formula  symmetry  theory  result
Bi3MnSe6  P21/m  r2SCAN+rVV10  energy above the convex hull 64 meV/atom; crystal binding energy relative to isolated atoms 3.19 eV atom⁻¹; density of states at the Fermi energy 0.33 per eV per atom; band value of the electronic specific heat coefficient 7.7 mJ/(mol K²); calculated density 7.03 g/cm3; formation energy E$_f$ calculated with spin–orbit coupling (SOC) -0.387 eV atom⁻¹
Ca$_6$Au$_5$Ge  Cmmm  r2SCAN  energy above the convex hull 44 meV/atom; crystal binding energy relative to isolated atoms 3.58 eV atom⁻¹; density of states at the Fermi energy 0.48 per eV per atom; band value of the electronic specific heat coefficient 13.7 mJ/(mol K²); calculated density 7.63 g/cm3; formation energy E$_f$ calculated with spin–orbit coupling (SOC) -0.793 eV atom⁻¹
Sr$_3$Cu$_4$Ga$_2$  C2/m  r2SCAN  energy above the convex hull 17 meV/atom; crystal binding energy relative to isolated atoms 3.20 eV atom⁻¹; density of states at the Fermi energy 0.45 per eV per atom; band value of the electronic specific heat coefficient 9.45 mJ/(mol K²); calculated density 5.47 g/cm3
Zr$_3$AuZn$_8$  R3m  r2SCAN  energy above the convex hull 53 meV/atom; crystal binding energy relative to isolated atoms 3.00 eV atom⁻¹; density of states at the Fermi energy 0.51 per eV per atom; band value of the electronic specific heat coefficient 14.3 mJ/(mol K²); calculated density 8.56 g/cm3; formation energy E$_f$ calculated with spin–orbit coupling (SOC) -0.310 eV atom⁻¹
CaMnFeGe$_2$  I$\bar{4}$m2  r2SCAN  energy above the convex hull 54 meV/atom; crystal binding energy relative to isolated atoms 3.93 eV atom⁻¹; density of states at the Fermi energy 0.24 per eV per atom; band value of the electronic specific heat coefficient 2.85 mJ/(mol K²); calculated density 5.47 g/cm3
Co$_3$RuSb$_8$  P2/m  r2SCAN  energy above the convex hull 43 meV/atom; crystal binding energy relative to isolated atoms 3.53 eV atom⁻¹; density of states at the Fermi energy 0.20 per eV per atom; band value of the electronic specific heat coefficient 5.8 mJ/(mol K²); calculated density 8.47 g/cm3; formation energy E$_f$ calculated with spin–orbit coupling (SOC) -0.120 eV atom⁻¹
TiNb$_2$Mo  Fm$\bar{3}$m  r2SCAN  energy above the convex hull 51 meV/atom; crystal binding energy relative to isolated atoms 5.82 eV atom⁻¹; density of states at the Fermi energy 1.05 per eV per atom; band value of the electronic specific heat coefficient 9.88 mJ/(mol K²); calculated density 8.03 g/cm3
Ti$_4$FeAl$_2$O  P$\bar{3}$m1  r2SCAN  energy above the convex hull 182 meV/atom; crystal binding energy relative to isolated atoms 5.02 eV atom⁻¹; density of states at the Fermi energy 0.73 per eV per atom; band value of the electronic specific heat coefficient 13.76 mJ/(mol K²); calculated density 4.67 g/cm3